First-principles data

| compound | space group | system | functional | remark | result |
|---|---|---|---|---|---|
| orthorhombic PrZn2 | Imma | - | r²SCAN | - | mean Bader atomic volume of praseodymium 22.8 Å^3; mean Bader atomic volume of zinc 20.9 Å^3 |
| rhombohedral thorium nitride fluoride | R-3m | interstitial thorium (Th(i)) | r2SCAN with HSE06 band edges | further charges may be stable | E(0/+) - E_VBM 2.42 eV; E_CBM - E(0/+) 0.87 eV |
| hexagonal Mo2Se3S | P-6m2 | conduction electrons | r2SCAN with spin–orbit coupling | The undoped crystal's own electrons and holes change the coefficient by 10 μV/K or more up to 10¹⁸ per cm³ at 600 K and up to 10¹⁹ at 900 K, and the second set's often at heavier doping and lower temperature too. Those values hang on the gap, and on giving electrons and holes the same relaxation time. r2SCAN usually makes a gap too narrow | Seebeck coefficient α for a doping density of 1e+18/cm³ at 300 K -469 μV/K; Seebeck coefficient α for a doping density of 1e+19/cm³ at 300 K -271 μV/K; Seebeck coefficient α for a doping density of 1e+20/cm³ at 300 K -86 μV/K |
| Bi2Si3O9 | P63/m | - | HSE06 | - | lattice contribution to the a-axis thermal conductivity at 300 K (HSE06 + BTE) 2.79 W m⁻¹ K⁻¹; κph,b (300 K, HSE06 BTE) 2.79 W m⁻¹ K⁻¹; lattice thermal cond. κ_latt ∥ c (T = 300 K, HSE06, Boltzmann eq.) 2.38 W m⁻¹ K⁻¹; Λ at κ_cum/κL = 0.5 (HSE06 phonon BTE, 300 K) 44.6 nm; directionally averaged lattice thermal conductivity κL of the isotopically pure crystal at 300 K from the HSE06 phonon BTE 2.67 W m⁻¹ K⁻¹; relative contribution of four-phonon processes to the scattering of heat-carrying modes at 300 K, from the Boltzmann transport equation with HSE06 12.4 % |